Simulation summary

formula & space group & method & result \\
\hline
KTl2InCl6 & R-3, rhombohedral & r2SCAN+rVV10 & volume of the conventional unit cell (hexagonal axes) 893.7 Å³; number of formula units Z 3 \\
FeNiBi2 & Cmmm, orthorhombic & MACE-MPA-0 (machine-learned potential) & volume of the conventional unit cell 489.9 Å³; number of formula units Z 6; volume per atom 20.41 Å³ \\
YSc5Si4 & Amm2 & DFT-PBE & volume of the conventional unit cell 402.2 Å³; number of formula units Z 2 \\
RuCo2NiSi8 & R3m, rhombohedral & SevenNet-l3i5 (machine-learned potential) & volume of the conventional unit cell (hexagonal axes, 36 atoms) 483.0 Å³ \\
Zr3TiSb4 & P-3m1 & DFT-r2SCAN & volume of the conventional unit cell 386.6 Å³; number of formula units Z 2; volume per atom 24.16 Å³ \\
In5Sb3Te3 & Pmm2, orthorhombic & GAM & volume of the conventional unit cell 443.2 Å³; number of atoms in the cell 11 \\
Be3ZnS3Se & R3m, rhombohedral & DFT-r2SCAN & volume of the conventional unit cell (hexagonal axes) 393.8 Å³; number of atoms in the cell 24; volume per atom 16.41 Å³ \\
TiGeO4 & F-43m, cubic & BLYP & volume of the conventional unit cell (Z = 4) 571.4 Å³; volume per atom 23.81 Å³ \\
Sn2SiGeO8 & I-4m2, tetragonal & SevenNet-l3i5+D3(BJ) (machine-learned potential) & volume of the conventional unit cell 270.3 Å³; number of formula units Z 2 \\
RbK2Nb3O9 & P3m1, trigonal & DFT-PBEsol & volume of the conventional unit cell (15 atoms) 195.4 Å³; volume per atom 13.03 Å³ \\
Ti2Mo3 & R-3m, rhombohedral & PET-OMat-S (machine-learned potential) & volume of the conventional unit cell (hexagonal axes, Z = 3) 238.6 Å³; volume per atom 15.91 Å³ \\
NpCuAs2 & P4/nmm, tetragonal & DFT-r2SCAN & volume of the conventional unit cell 154.3 Å³; number of atoms in the cell 8 \\